According to r2SCAN meta-GGA, Y3ScPt4Ag4 (Cm) (+2.4% uniaxial strain along [100]) has a volume of 19.9 Å³/atom.